DFT results

crystal & symmetry & method & remark & result \\
\hline
trigonal In4GaAlSb6 & P3m1, No. 156 & DFT (PBEsol) & - & unit cell volume 391.9 Å³; number of formula units Z 1 \\
orthorhombic Gd2MnC4 & I222, No. 23 & DFT (r2SCAN) & - & unit cell volume (28 atoms) 381.9 Å³ \\
Ge3SeTe2 & P3m1 & CHGNet 0.3.0 (machine-learned potential) & - & unit cell volume 155.8 Å³; number of atoms in the cell 6 \\
Hf5Hg3N3 & P63mc & DFT (r2SCAN) & - & unit cell volume 352.9 Å³; number of formula units Z 2 \\
rhombohedral Sr3Bi4O13 & R3m, No. 160 & vdW-DF-cx & - & unit cell volume (hexagonal axes) 997.2 Å³; number of atoms in the cell 60 \\
Co18Au20Ge3 & I4/mmm & DFT (r2SCAN) & - & unit cell volume (82 atoms) 1196 Å³; volume per atom 14.59 Å³ \\
rhombohedral LaPt2Si & R-3m, No. 166 & DFT (PBEsol) & - & unit cell volume (hexagonal axes, Z = 3) 238.6 Å³ \\
tetragonal LaCoPdSb2 & P4/nmm, No. 129 & r2SCAN+rVV10 & - & unit cell volume 207.7 Å³; number of formula units Z 2; volume per atom 20.77 Å³ \\
orthorhombic LiGeNbO5 & Pnma, No. 62 & r2SCAN+rVV10 & - & unit cell volume 387.8 Å³; number of formula units Z 4 \\
tetragonal Sr2MgSi & P4/nmm, No. 129 & DFT (r2SCAN) & - & unit cell volume (16 atoms) 535.2 Å³ \\
hexagonal PbHSeBr & P63mc, No. 186 & SevenNet-l3i5 (machine-learned potential) & - & unit cell volume 236.1 Å³; number of atoms in the cell 8; volume per atom 29.51 Å³ \\
orthorhombic V5Al & Cmmm, No. 65 & HISS & - & unit cell volume 159.6 Å³; number of formula units Z 2 \\
hexagonal Sc3Cu4Si2 & P-62m, No. 189 & DFT (PBEsol) & - & unit cell volume (9 atoms) 135.5 Å³ \\
hexagonal ScAgAl & P-62m, No. 189 & DFT (r2SCAN) & - & unit cell volume 167.7 Å³; number of atoms in the cell 9 \\
monoclinic Sr2Ge2Se5 & P21/c, No. 14 & r2SCAN+rVV10 & - & unit cell volume (36 atoms) 954.0 Å³ \\
CaC2-type LuC2 & I4/mmm, No. 139 & DFT (PBE) & - & unit cell volume 77.04 Å³; number of formula units Z 2 \\
Cu5Si & P-62m & DFT (PBEsol) & - & unit cell volume 68.46 Å³; number of formula units Z 1 \\
tetragonal LiAlS2 & I-42d, No. 122 & optB88-vdW & - & unit cell volume (16 atoms) 316.0 Å³ \\
orthorhombic InSBr & Pmn21, No. 31 & rVV10 & - & unit cell volume 176.9 Å³; number of formula units Z 2 \\
MnNiS2 & R3m & rev-vdW-DF2 & not the ground state & unit cell volume (hexagonal axes) 202.6 Å³; number of atoms in the cell 12 \\
orthorhombic BaMgAu2 & Pnma, No. 62 & DFT (r2SCAN) & - & unit cell volume 425.3 Å³; number of formula units Z 4; volume per atom 26.58 Å³ \\
orthorhombic SrEuAu2Zn4Ge2 & Amm2, No. 38 & MACE-MPA-0 (machine-learned potential) & - & unit cell volume (Z = 2) 418.4 Å³ \\
orthorhombic Cu4TiTe2S2 & Fmm2, No. 42 & DFT (r2SCAN) & - & unit cell volume 734.3 Å³; number of formula units Z 4 \\
SnSi3 & P3m1 & DFT (PBE) & - & unit cell volume (8 atoms) 192.0 Å³ \\